Within r2SCAN+rVV10, RbHg2InS4 (#23) is found to have a mean Bader charge (Rb) of 0.83 e, a mean Bader charge (Hg) of 0.52 e, a mean Bader charge (In) of 1.33 e and a mean Bader charge (S) of -0.80 e.

(C4H6O2N2)(C4H4O4) (#2) was studied in r2SCAN+rVV10, where its mean Bader charge (C) equals 0.89 e, its mean Bader charge (H) equals 0.30 e, its mean Bader charge (O) equals -1.24 e and its mean Bader charge (N) equals -1.34 e.

Within r2SCAN+rVV10, rocksalt EuS is found to have a mean Bader charge (Eu) of 1.47 e and a mean Bader charge (S) of -1.47 e.

Within DFT-r2SCAN, La2Ir3CuSi4 (P-4m2) is found to have a mean Bader charge (La) of 1.60 e, a mean Bader charge (Ir) of -1.84 e, a mean Bader charge (Cu) of -0.11 e and a mean Bader charge (Si) of 0.61 e.

Within DFT-r2SCAN, Ta2PdGa3 (#194) is found to have a mean Bader charge (Ta) of 0.73 e, a mean Bader charge (Pd) of -1.07 e and a mean Bader charge (Ga) of -0.13 e.

Within DFT-r2SCAN, Mg2Pt4CuSi3 (P-4m2) is found to have a mean Bader charge (Mg) of 1.65 e, a mean Bader charge (Pt) of -1.63 e, a mean Bader charge (Cu) of 0.13 e and a mean Bader charge (Si) of 1.03 e.

Ba5Ge2As (#140) was studied in DFT-r2SCAN, where its mean Bader charge (Ba) equals 1.09 e, its mean Bader charge (Ge) equals -1.66 e and its mean Bader charge (As) equals -1.96 e.

Pr12Re5C15 (#189) was studied in DFT-r2SCAN, where its mean Bader charge (Pr) equals 1.65 e, its mean Bader charge (Re) equals 0.31 e and its mean Bader charge (C) equals -1.42 e.

Within DFT-r2SCAN, Ba4Ru3PoO12 (#12) is found to have a mean Bader charge (Ba) of 1.62 e, a mean Bader charge (Ru) of 1.73 e, a mean Bader charge (Po) of 2.48 e and a mean Bader charge (O) of -1.18 e.

Within DFT-r2SCAN, Cs4RbF5 (#87) is found to have a mean Bader charge (Cs) of 0.89 e, a mean Bader charge (Rb) of 0.89 e and a mean Bader charge (F) of -0.89 e.

Nd2Ir3Ge5 (#72) was studied in DFT-r2SCAN, where its mean Bader charge (Nd) equals 1.63 e, its mean Bader charge (Ir) equals -1.16 e and its mean Bader charge (Ge) equals 0.05 e.

Within DFT-r2SCAN, Na10CaSn12 (#217) is found to have a mean Bader charge (Na) of 0.81 e, a mean Bader charge (Ca) of 1.34 e and a mean Bader charge (Sn) of -0.79 e.

Within DFT-r2SCAN, RhSbF6 (#225) is found to have a mean Bader charge (Rh) of 1.68 e, a mean Bader charge (Sb) of 2.48 e and a mean Bader charge (F) of -0.69 e.

Ba4SnAs4 (#137) was studied in r2SCAN+rVV10, where its mean Bader charge (Ba) equals 1.33 e, its mean Bader charge (Sn) equals 0.56 e and its mean Bader charge (As) equals -1.48 e.

Within r2SCAN+rVV10, K2HgBrCl3 (R-3m) is found to have a mean Bader charge (K) of 0.85 e, a mean Bader charge (Hg) of 0.89 e, a mean Bader charge (Br) of -0.60 e and a mean Bader charge (Cl) of -0.66 e.

Within r2SCAN+rVV10, USnSe3 (P21/m) is found to have a mean Bader charge (U) of 1.94 e, a mean Bader charge (Sn) of 0.94 e and a mean Bader charge (Se) of -0.96 e.

Within DFT-r2SCAN, YMnRuC2 (#119) is found to have a mean Bader charge (Y) of 1.76 e, a mean Bader charge (Mn) of 0.83 e, a mean Bader charge (Ru) of 0.08 e and a mean Bader charge (C) of -1.33 e.

LaYCo2O6 (#26) was studied in r2SCAN+U, where its mean Bader charge (La) equals 2.15 e, its mean Bader charge (Y) equals 2.25 e, its mean Bader charge (Co) equals 1.50 e and its mean Bader charge (O) equals -1.23 e.

C10H8N4O3S (P21) was studied in r2SCAN+rVV10, where its mean Bader charge (C) equals 0.41 e, its mean Bader charge (H) equals 0.17 e, its mean Bader charge (O) equals -1.33 e, its mean Bader charge (N) equals -1.04 e and its mean Bader charge (S) equals 2.68 e.

Within DFT-r2SCAN, BaNi2SbAs (I4mm) is found to have a mean Bader charge (Ba) of 1.30 e, a mean Bader charge (Ni) of -0.08 e, a mean Bader charge (Sb) of -0.43 e and a mean Bader charge (As) of -0.70 e.

Within DFT-r2SCAN, Ca2ScNi3As4 (#115) is found to have a mean Bader charge (Ca) of 1.42 e, a mean Bader charge (Sc) of 1.53 e, a mean Bader charge (Ni) of -0.22 e and a mean Bader charge (As) of -0.93 e.

Within DFT-r2SCAN, La3Cu3Ga2 (Cmcm) is found to have a mean Bader charge (La) of 1.28 e, a mean Bader charge (Cu) of -0.81 e and a mean Bader charge (Ga) of -0.70 e.

CoNi8Rh4 (#12) was studied in DFT-r2SCAN, where its mean Bader charge (Co) equals 0.33 e, its mean Bader charge (Ni) equals 0.10 e and its mean Bader charge (Rh) equals -0.29 e.

MgAu5Ge (P4/mmm) was studied in DFT-r2SCAN, where its mean Bader charge (Mg) equals 1.66 e, its mean Bader charge (Au) equals -0.45 e and its mean Bader charge (Ge) equals 0.57 e.

Sc4PdIn3 (#123) was studied in DFT-r2SCAN, where its mean Bader charge (Sc) equals 1.38 e, its mean Bader charge (Pd) equals -1.74 e and its mean Bader charge (In) equals -1.26 e.

Within DFT-r2SCAN, La4Ru2Rh (#43) is found to have a mean Bader charge (La) of 1.15 e, a mean Bader charge (Ru) of -1.53 e and a mean Bader charge (Rh) of -1.52 e.

Within DFT-r2SCAN, Mg13Ga2 (#2) is found to have a mean Bader charge (Mg) of 0.52 e and a mean Bader charge (Ga) of -3.40 e.

SrCuScS3 (#11) was studied in DFT-r2SCAN, where its mean Bader charge (Sr) equals 1.54 e, its mean Bader charge (Cu) equals 0.41 e, its mean Bader charge (Sc) equals 1.87 e and its mean Bader charge (S) equals -1.27 e.

Ti3NbO8 (#12) was studied in r2SCAN+U, where its mean Bader charge (Ti) equals 2.33 e, its mean Bader charge (Nb) equals 2.88 e and its mean Bader charge (O) equals -1.23 e.

BaAg2GeTeSe3 (#1) was studied in r2SCAN+rVV10, where its mean Bader charge (Ag) equals 0.25 e, its mean Bader charge (Ba) equals 1.48 e, its mean Bader charge (Ge) equals 0.90 e, its mean Bader charge (Te) equals -0.52 e and its mean Bader charge (Se) equals -0.78 e.

Ba2LaRh9 (R-3m) was studied in DFT-r2SCAN, where its mean Bader charge (Ba) equals 1.10 e, its mean Bader charge (La) equals 1.63 e and its mean Bader charge (Rh) equals -0.42 e.

Within r2SCAN+rVV10, La8Bi3AsTe4 (#166) is found to have a mean Bader charge (La) of 1.54 e, a mean Bader charge (Bi) of -1.62 e, a mean Bader charge (As) of -1.84 e and a mean Bader charge (Te) of -1.41 e.